[SevenNet-0 (machine-learned potential)] Nb2Cr4Mo3 [P-3m1] (remark: without LO-TO splitting): highest zone-center phonon = 229 cm⁻¹
[r²SCAN+rVV10] FrCs4HBr4 [I4/m], +3% uniaxial strain along [100]: volume = 46 Å³ per atom
[r²SCAN+D3(BJ)] ordered Mg0.5Zn0.5InSn [No. 72]: volume = 24 Å³ per atom
[r²SCAN with HSE06 band edges] BaZrN2 [No. 129], antisite Ba on the Zr sublattice: zero phonon line (hole capture at charge -2) = 1.40 eV, relaxation energy (hole capture at charge -2) = 0.48 eV, mean phonon energy (hole capture at charge -2) = 35 meV, lower bound on the Huang Rhys factor (hole capture at charge -2) = 13.8, classical barrier to nonradiative capture (hole capture at charge -2) = 0.45 eV, emission peak if radiative (hole capture at charge -2) = 0.93 eV